When SrCaSi in Pnma is calculated with LAK, the mass per unit volume is 2.54 g/cc and the formation energy ΔEcp relative to the most competing phases is 52 meV atom⁻¹.

When tetragonal ZrO2 in I4/m, #87 is calculated with DFT (PBE), the mass per unit volume is 4.14 g/cc, the formation energy ΔEcp relative to the most competing phases is 103 meV atom⁻¹ and the E_coh is 7.46 eV per atom. Experimentally, ZrO2 (P21/c) has a cohesive energy of 7.59 eV per atom (atomization enthalpy at 298 K, from measured heats, thermochemical cycle). Experimentally, ZrO2 (baddeleyite, P21/c) has a density of 5.89 g/cm³ (specific gravity).

We ran r2SCAN+rVV10 on trigonal Cu2LiKTe2 in P-3m1, #164 and found that its mass per unit volume is 5.22 g/cc, its formation energy ΔEcp relative to the most competing phases is 46 meV atom⁻¹ and its E_coh is 3.27 eV per atom.

We ran r2SCAN meta-GGA on monoclinic BaH3N in P2_1/m, #11 and found that its mass per unit volume is 4.07 g/cc, its formation energy ΔEcp relative to the most competing phases is -17 meV atom⁻¹ and its E_coh is 3.40 eV per atom.

We ran r2SCAN+rVV10 on La3C2N2 in C2/m and found that its mass per unit volume is 6.25 g/cc, its E_coh is 6.40 eV per atom and its N(EF) is 0.27 per eV per atom.

When tetragonal RhSr2H5 in I4mm, #107 is calculated with DFT (PBE), the mass per unit volume is 4.21 g/cc, the formation energy ΔEcp relative to the most competing phases is -15 meV atom⁻¹ and the E_coh is 3.10 eV per atom. In experiments on RhSr2H5 (fluorite-type metal lattice, Fm-3m), the density is 4.2 g/cm³.

When α-CoI2 in P-3m1, #164 is calculated with r2SCAN+rVV10, the mass per unit volume is 5.66 g/cc and the E_coh is 2.88 eV per atom. Experimentally, CoI2 (P-3m1) has a density of 5.68 g/cm³ (288 to 298 K) and a cohesive energy of 2.52 eV per atom (heats of formation).

We ran r2SCAN meta-GGA on B20 RhSi in P213 and found that its mass per unit volume is 8.48 g/cc, its formation energy ΔEcp relative to the most competing phases is 39 meV atom⁻¹, its E_coh is 5.86 eV per atom and its N(EF) is 0.12 per eV per atom. As measured, it has a density of 8.5 g/cm³ (B20, X-ray density).

When rhombohedral Si2ON2 in R3, #146 is calculated with r2SCAN meta-GGA, the mass per unit volume is 2.02 g/cc, the formation energy ΔEcp relative to the most competing phases is 237 meV atom⁻¹ and the E_coh is 5.94 eV per atom. In the lab, Si2ON2 (sinoite, Cmc21) shows a density of 2.84 g/cm³.

We ran r2SCAN+rVV10 on tetragonal Hg4CsCl5 in P4/nmm, #129 and found that its mass per unit volume is 6.39 g/cc, its formation energy ΔEcp relative to the most competing phases is 79 meV atom⁻¹ and its E_coh is 2.01 eV per atom.

We ran r2SCAN+rVV10 on hexagonal AuK2Sb in P6_3/mmc, #194 and found that its mass per unit volume is 5.36 g/cc, its formation energy ΔEcp relative to the most competing phases is 114 meV atom⁻¹, its E_coh is 2.58 eV per atom and its N(EF) is 0.03 per eV per atom.

We ran r2SCAN+rVV10 on rhombohedral BiOI in R-3m, #166 and found that its mass per unit volume is 7.67 g/cc and its E_coh is 3.25 eV per atom. Experiment gives BiOI (phase not stated) a density of 7.922 g/cm³ (tetragonal crystals).

We ran r2SCAN meta-GGA on monoclinic Sn2ZrHfO8 in P2, #3 and found that its mass per unit volume is 7.26 g/cc, its formation energy ΔEcp relative to the most competing phases is 43 meV atom⁻¹ and its E_coh is 6.22 eV per atom.

When orthorhombic ZrCuKSe3 in Cmcm, #63 is calculated with r2SCAN+rVV10, the mass per unit volume is 5.03 g/cc and the E_coh is 4.51 eV per atom.

We ran r2SCAN+rVV10 on cubic Rh3Th in Pm-3m, #221 and found that its mass per unit volume is 13.16 g/cc, its formation energy ΔEcp relative to the most competing phases is -67 meV atom⁻¹, its E_coh is 6.71 eV per atom and its N(EF) is 0.75 per eV per atom.

When trigonal Mn2CaN2 in P-3m1, #164 is calculated with r2SCAN+rVV10, the mass per unit volume is 4.74 g/cc and the E_coh is 4.53 eV per atom.